At the PBEsol level, In2Ga2PSb3 (R3m, #160) shows a min. optical phonon freq. at Γ (imag. as negative) of 29.51 cm-1.